Calculations on hexagonal Pd<sub>3</sub>Cu (space group #194) with PET-MAD-S 1.6 (machine-learned potential) yield a lowest optical-branch frequency at the BZ center (negative for an imaginary mode) of 36.29 1/cm.

With SevenNet-0 (machine-learned potential), we obtain for tetragonal MgCd<sub>4</sub>O<sub>5</sub> (space group #87) a lowest optical-branch frequency at the BZ center (negative for an imaginary mode) of 65.10 1/cm.

With SevenNet-l3i5 (machine-learned potential), we obtain for rhombohedral MgCd<sub>3</sub>S<sub>2</sub>Se<sub>2</sub> (space group #166) a lowest optical-branch frequency at the BZ center (negative for an imaginary mode) of 44.67 1/cm.

With r2SCAN, we obtain for orthorhombic Co<sub>5</sub>Pt (space group #65) a lowest optical-branch frequency at the BZ center (negative for an imaginary mode) of 132.2 1/cm.

With PET-MAD-S 1.6+D3(BJ) (machine-learned potential), we obtain for NO2 (space group Im-3) (at 1 GPa) a lowest optical-branch frequency at the BZ center (negative for an imaginary mode) of 67.55 1/cm.

Calculations on SrCu2P4 (space group I4/mmm) with PBEsol yield a lowest optical-branch frequency at the BZ center (negative for an imaginary mode) of 62.47 1/cm, an ab-plane electron-phonon resistivity at room temperature of 59.24 uOhm cm, a phonon-limited electrical resistivity ρ<sub>c</sub> at room temperature of 99.00 uOhm cm, a total EPC strength λ of 0.605 and an electron MFP at room temperature of 6.230 nm.

Calculations on orthorhombic Mo<sub>6</sub>B<sub>3</sub>C (space group #38) with PBEsol yield a lowest optical-branch frequency at the BZ center (negative for an imaginary mode) of 127.7 1/cm.

With PBEsol, we obtain for monoclinic BaTi<sub>2</sub>O<sub>5</sub> (space group #5) a lowest optical-branch frequency at the BZ center (negative for an imaginary mode) of 70.58 1/cm.

Calculations on orthorhombic Hf<sub>6</sub>TeSe<sub>3</sub> (space group #38) with rVV10 yield a lowest optical-branch frequency at the BZ center (negative for an imaginary mode) of 64.91 1/cm.

Calculations on tetragonal Li<sub>2</sub>HgSiSe<sub>4</sub> (space group #82) with PBEsol yield a lowest optical-branch frequency at the BZ center (negative for an imaginary mode) of 39.41 1/cm, an average high-frequency dielectric constant of 6.334 and a n<sub>∞</sub> (orientational average) of 2.517.

With PET-OMat-S (machine-learned potential), we obtain for TiNbGeC (space group P-3m1) a lowest optical-branch frequency at the BZ center (negative for an imaginary mode) of 102.3 1/cm.

Calculations on Ga4Te3Se (space group Pm) with HSE06+D3(BJ) yield a lowest optical-branch frequency at the BZ center (negative for an imaginary mode) of 50.38 1/cm.

With PBEsol, we obtain for cubic AgInC<sub>4</sub>N<sub>4</sub> (space group #215) a lowest optical-branch frequency at the BZ center (negative for an imaginary mode) of 38.86 1/cm, an average high-frequency dielectric constant of 2.337, a n<sub>∞</sub> (orientational average) of 1.529 and a double refraction (n<sub>e</sub> − n<sub>o</sub>) of 0.000.

With r2SCAN, we obtain for kesterite Cu₂ZnGeS₄ (under biaxial strain of +3% in the (110) plane) a lowest optical-branch frequency at the BZ center (negative for an imaginary mode) of 75.07 1/cm.

With HSE06, we obtain for cubic MgHf<sub>3</sub>N<sub>4</sub> (space group #221) (+1.2% shear strain between [001] and [110]) a lowest optical-branch frequency at the BZ center (negative for an imaginary mode) of 143.2 1/cm.

Calculations on Y6AlGaN2 (space group Fm-3m) (+6.75% shear strain between [110] and [001]) with HISS yield a lowest optical-branch frequency at the BZ center (negative for an imaginary mode) of 43.29 1/cm.

With PET-MAD-S 1.6 (machine-learned potential), we obtain for rhombohedral GaAl<sub>3</sub>Sb<sub>4</sub> (space group #160) a lowest optical-branch frequency at the BZ center (negative for an imaginary mode) of 37.59 1/cm.

Calculations on rhombohedral Ba<sub>2</sub>SrH<sub>3</sub>O<sub>3</sub>Br<sub>3</sub> (space group #146) (+2% uniaxial strain along [11-20]) with PBEsol yield a lowest optical-branch frequency at the BZ center (negative for an imaginary mode) of 39.48 1/cm, an average high-frequency dielectric constant of 3.336 and a n<sub>∞</sub> (orientational average) of 1.827.

Calculations on tetragonal CdGa<sub>2</sub>Se<sub>4</sub> (space group #111) with HSE06 yield a lowest optical-branch frequency at the BZ center (negative for an imaginary mode) of 61.17 1/cm.

With r²SCAN+D3(BJ), we obtain for rhombohedral Ba<sub>3</sub>As<sub>2</sub>O<sub>8</sub> (space group #166) a lowest optical-branch frequency at the BZ center (negative for an imaginary mode) of 52.01 1/cm, an average high-frequency dielectric constant of 3.307, a n<sub>∞</sub> (orientational average) of 1.819 and a double refraction (n<sub>e</sub> − n<sub>o</sub>) of 0.018.

With SevenNet-0 (machine-learned potential), we obtain for rhombohedral KAuICl (space group #160) a lowest optical-branch frequency at the BZ center (negative for an imaginary mode) of 37.83 1/cm.

Calculations on hexagonal W<sub>4</sub>TiC<sub>5</sub> (space group #187) with PBEsol yield a lowest optical-branch frequency at the BZ center (negative for an imaginary mode) of 79.41 1/cm.

Calculations on CdHgSe2 (space group R3m) with Stillinger-Weber (force field) yield a lowest optical-branch frequency at the BZ center (negative for an imaginary mode) of 36.54 1/cm.

Calculations on monoclinic LuTaS<sub>4</sub> (space group #13) with HSE06 yield a lowest optical-branch frequency at the BZ center (negative for an imaginary mode) of 65.41 1/cm.